Calculations on Zr2Ta (space group #12) with r²SCAN yield a convex hull distance ΔE_hull of 106 meV/atom, a cohesive energy of the solid of 6.34 eV per atom, a density of states at the Fermi energy of 0.88 per eV per atom, a γ_band of 6.24 mJ/(mol K²), a ρ_calc of 9.32 g/cm³ and an E_form (SOC) of 0.103 eV per atom.

With r²SCAN, we obtain for La2Ni5Zn2 (space group R-3m) a convex hull distance ΔE_hull of 46 meV/atom, a cohesive energy of the solid of 4.08 eV per atom, a density of states at the Fermi energy of 0.50 per eV per atom, a γ_band of 10.62 mJ/(mol K²) and a ρ_calc of 8.30 g/cm³.

Calculations on YNi2Zn (space group #51) with r²SCAN yield a convex hull distance ΔE_hull of 14 meV/atom, a cohesive energy of the solid of 4.13 eV per atom, a density of states at the Fermi energy of 0.71 per eV per atom, a γ_band of 6.64 mJ/(mol K²) and a ρ_calc of 7.09 g/cm³.

With r²SCAN, we obtain for Pt2InGa3 (space group Pmc21) a convex hull distance ΔE_hull of 103 meV/atom, a cohesive energy of the solid of 4.23 eV per atom, a density of states at the Fermi energy of 0.33 per eV per atom, a γ_band of 4.68 mJ/(mol K²), a ρ_calc of 11.63 g/cm³ and an E_form (SOC) of -0.504 eV per atom.

With r²SCAN, we obtain for CoPd9Pt2 (space group #123) a convex hull distance ΔE_hull of 25 meV/atom, a cohesive energy of the solid of 4.43 eV per atom, a density of states at the Fermi energy of 1.06 per eV per atom, a γ_band of 30.0 mJ/(mol K²), a ρ_calc of 13.18 g/cm³ and an E_form (SOC) of -0.020 eV per atom.

Calculations on Ba2IrSnN (space group #123) with r²SCAN+rVV10 yield a convex hull distance ΔE_hull of 145 meV/atom, a cohesive energy of the solid of 4.69 eV per atom, a density of states at the Fermi energy of 0.66 per eV per atom, a γ_band of 7.75 mJ/(mol K²), a ρ_calc of 7.38 g/cm³ and an E_form (SOC) of -0.629 eV per atom.

Calculations on ZrNbGe2Sb2 (space group #99) with r²SCAN yield a convex hull distance ΔE_hull of 4 meV/atom, a cohesive energy of the solid of 4.67 eV per atom, a density of states at the Fermi energy of 0.28 per eV per atom, a γ_band of 3.96 mJ/(mol K²), a ρ_calc of 7.88 g/cm³ and an E_form (SOC) of -0.510 eV per atom.

Calculations on Y2BC (space group #12) with r²SCAN+rVV10 yield a convex hull distance ΔE_hull of 9 meV/atom, a cohesive energy of the solid of 6.21 eV per atom, a density of states at the Fermi energy of 0.40 per eV per atom, a γ_band of 3.80 mJ/(mol K²) and a ρ_calc of 4.40 g/cm³.

Calculations on VAu7 (space group Fm-3m) with r²SCAN yield a convex hull distance ΔE_hull of 83 meV/atom, a cohesive energy of the solid of 3.56 eV per atom, a density of states at the Fermi energy of 0.43 per eV per atom, a γ_band of 8.16 mJ/(mol K²), a ρ_calc of 17.1 g/cm³ and an E_form (SOC) of 0.006 eV per atom.

Calculations on CaPdIn4 (space group Cmcm) with r²SCAN yield a convex hull distance ΔE_hull of 11 meV/atom, a cohesive energy of the solid of 3.16 eV per atom, a density of states at the Fermi energy of 0.32 per eV per atom, a γ_band of 4.50 mJ/(mol K²) and a ρ_calc of 7.10 g/cm³.

With r²SCAN, we obtain for Mg2CrRh3 (space group #65) a convex hull distance ΔE_hull of 0.0 meV/atom, a cohesive energy of the solid of 4.26 eV per atom, a density of states at the Fermi energy of 0.36 per eV per atom, a γ_band of 5.10 mJ/(mol K²) and a ρ_calc of 7.94 g/cm³.

With r²SCAN, we obtain for Ca2Zn4Ga3Al (space group #115) a convex hull distance ΔE_hull of 15 meV/atom, a cohesive energy of the solid of 2.60 eV per atom, a density of states at the Fermi energy of 0.33 per eV per atom, a γ_band of 7.9 mJ/(mol K²) and a ρ_calc of 5.11 g/cm³.

Calculations on RbCoCrTe3 (space group #11) with r²SCAN+rVV10 yield a convex hull distance ΔE_hull of 40 meV/atom, a cohesive energy of the solid of 3.38 eV per atom, a density of states at the Fermi energy of 0.27 per eV per atom, a γ_band of 3.84 mJ/(mol K²), a ρ_calc of 5.47 g/cm³ and an E_form (SOC) of -0.533 eV per atom.

With r²SCAN, we obtain for Ba4Hg3Tl (space group I4/mmm) a convex hull distance ΔE_hull of 1 meV/atom, a cohesive energy of the solid of 2.03 eV per atom, a density of states at the Fermi energy of 0.70 per eV per atom, a γ_band of 13.20 mJ/(mol K²), a ρ_calc of 7.65 g/cm³ and an E_form (SOC) of -0.631 eV per atom.

Calculations on ScFe4Zn (space group F-43m) with r²SCAN yield a convex hull distance ΔE_hull of 113 meV/atom, a cohesive energy of the solid of 4.06 eV per atom, a density of states at the Fermi energy of 0.46 per eV per atom, a γ_band of 6.48 mJ/(mol K²) and a ρ_calc of 6.66 g/cm³.

With r²SCAN, we obtain for Ca2PdGe3 (space group #69) a convex hull distance ΔE_hull of 16 meV/atom, a cohesive energy of the solid of 4.05 eV per atom, a density of states at the Fermi energy of 0.35 per eV per atom, a γ_band of 5.04 mJ/(mol K²) and a ρ_calc of 5.09 g/cm³.